Computed values

Within r²SCAN, Ca2LaAlN (P4/mmm) is found to have an energy above the ground-state hull of 19 meV/atom, a cohesive energy of 4.03 eV per atom, a density of states at the Fermi level of 0.70 per eV per atom, a Sommerfeld constant without mass enhancement of 8.20 mJ/(mol K²) and a ρ$_{calc}$ of 3.53 g/cc. ScCoNi2C (P4/mmm) was studied in r²SCAN, where its energy above the ground-state hull equals 83 meV/atom, its cohesive energy equals 5.37 eV per atom, its density of states at the Fermi level equals 0.38 per eV per atom, its Sommerfeld constant without mass enhancement equals 4.45 mJ/(mol K²) and its ρ$_{calc}$ equals 6.83 g/cc. Within r²SCAN, Zr$_5$Au$_4$Al intermetallic (P4/mmm, no. 123) is found to have an energy above the ground-state hull of 71 meV/atom, a cohesive energy of 5.10 eV per atom, a density of states at the Fermi level of 0.91 per eV per atom, a Sommerfeld constant without mass enhancement of 21.5 mJ/(mol K²) and a ρ$_{calc}$ of 10.84 g/cc. La$_3$Cu$_4$Ga$_4$ intermetallic (Immm, no. 71) was studied in r²SCAN, where its energy above the ground-state hull equals 50 meV/atom, its cohesive energy equals 3.99 eV per atom, its density of states at the Fermi level equals 0.75 per eV per atom, its Sommerfeld constant without mass enhancement equals 19.5 mJ/(mol K²) and its ρ$_{calc}$ equals 6.96 g/cc. Within r²SCAN, Zr$_8$C$_4$O (P-4m2, no. 115) is found to have an energy above the ground-state hull of 73 meV/atom, a cohesive energy of 7.13 eV per atom, a density of states at the Fermi level of 0.42 per eV per atom, a Sommerfeld constant without mass enhancement of 13.0 mJ/(mol K²) and a ρ$_{calc}$ of 6.40 g/cc. V$_6$Fe$_5$Ni intermetallic (Immm, no. 71) was studied in r²SCAN, where its energy above the ground-state hull equals 85 meV/atom, its cohesive energy equals 4.72 eV per atom, its density of states at the Fermi level equals 0.93 per eV per atom, its Sommerfeld constant without mass enhancement equals 26.4 mJ/(mol K²) and its ρ$_{calc}$ equals 7.06 g/cc. the calcium nickel gallium germanide Ca$_2$Ni$_4$Ga$_3$Ge (P-4m2, no. 115) was studied in r²SCAN, where its energy above the ground-state hull equals 59 meV/atom, its cohesive energy equals 3.97 eV per atom, its density of states at the Fermi level equals 0.57 per eV per atom, its Sommerfeld constant without mass enhancement equals 13.4 mJ/(mol K²) and its ρ$_{calc}$ equals 6.06 g/cc. Within r²SCAN, TiVWIr intermetallic (F-43m, no. 216) is found to have an energy above the ground-state hull of 86 meV/atom, a cohesive energy of 6.59 eV per atom, a density of states at the Fermi level of 0.21 per eV per atom, a Sommerfeld constant without mass enhancement of 2.00 mJ/(mol K²), a ρ$_{calc}$ of 13.59 g/cc and a heat of formation with spin-orbit effects included of -0.474 eV per atom. Within r²SCAN, the rhodium copper silicide RhCuSi (P4/nmm, no. 129) is found to have an energy above the ground-state hull of 35 meV/atom, a cohesive energy of 5.20 eV per atom, a density of states at the Fermi level of 0.13 per eV per atom, a Sommerfeld constant without mass enhancement of 0.90 mJ/(mol K²) and a ρ$_{calc}$ of 8.58 g/cc. Within r²SCAN, Y$_6$ZnIn intermetallic (I4/mmm, no. 139) is found to have an energy above the ground-state hull of 54 meV/atom, a cohesive energy of 3.81 eV per atom, a density of states at the Fermi level of 0.51 per eV per atom, a Sommerfeld constant without mass enhancement of 9.60 mJ/(mol K²) and a ρ$_{calc}$ of 5.10 g/cc. La3YIn12 (P4/mmm) was studied in r²SCAN, where its energy above the ground-state hull equals 8 meV/atom, its cohesive energy equals 3.37 eV per atom, its density of states at the Fermi level equals 0.54 per eV per atom, its Sommerfeld constant without mass enhancement equals 20.3 mJ/(mol K²) and its ρ$_{calc}$ equals 7.38 g/cc. Within r²SCAN+rVV10, La$_2$NiRhBi$_4$ intermetallic (P-4m2, no. 115) is found to have an energy above the ground-state hull of 72 meV/atom, a cohesive energy of 4.34 eV per atom, a density of states at the Fermi level of 0.73 per eV per atom, a Sommerfeld constant without mass enhancement of 13.84 mJ/(mol K²), a ρ$_{calc}$ of 10.05 g/cc and a heat of formation with spin-orbit effects included of -0.645 eV per atom. MgVSn$_4$ intermetallic (I4/mcm, no. 140) was studied in r²SCAN, where its energy above the ground-state hull equals 85 meV/atom, its cohesive energy equals 3.26 eV per atom, its density of states at the Fermi level equals 0.39 per eV per atom, its Sommerfeld constant without mass enhancement equals 5.58 mJ/(mol K²), its ρ$_{calc}$ equals 6.60 g/cc and its heat of formation with spin-orbit effects included equals -0.022 eV per atom. the lanthanum indium antimonide La$_6$InSb (P4/mmm, no. 123) was studied in r²SCAN, where its energy above the ground-state hull equals 51 meV/atom, its cohesive energy equals 4.12 eV per atom, its density of states at the Fermi level equals 1.19 per eV per atom, its Sommerfeld constant without mass enhancement equals 22.40 mJ/(mol K²), its ρ$_{calc}$ equals 6.92 g/cc and its heat of formation with spin-orbit effects included equals -0.550 eV per atom. YbNb3O6 (P6322) was studied in r²SCAN, where its energy above the ground-state hull equals 0.0 meV/atom, its cohesive energy equals 6.75 eV per atom, its density of states at the Fermi level equals 0.51 per eV per atom, its Sommerfeld constant without mass enhancement equals 12.1 mJ/(mol K²), its ρ$_{calc}$ equals 7.10 g/cc and its heat of formation with spin-orbit effects included equals -2.919 eV per atom. Within r²SCAN, Pd4Ag3Sb (I4/mmm) is found to have an energy above the ground-state hull of 35 meV/atom, a cohesive energy of 3.66 eV per atom, a density of states at the Fermi level of 0.31 per eV per atom, a Sommerfeld constant without mass enhancement of 5.84 mJ/(mol K²), a ρ$_{calc}$ of 10.97 g/cc and a heat of formation with spin-orbit effects included of -0.212 eV per atom.